First-principles data

Formula & Symmetry & Case & Method & Surface electron affinity (EA) [eV] \\
\hline
ordered Sn0.5Ge0.5(10-10) surface & P63mc & H-terminated 3.7 Å slab & PBEsol & 3.52 \\